DFT results

| compound | symmetry | method | volume of the conventional unit cell [Å³] | number of atoms in the cell |
|---|---|---|---|---|
| antifluorite K2O | Fm-3m | r2SCAN | 257.8 | 12 |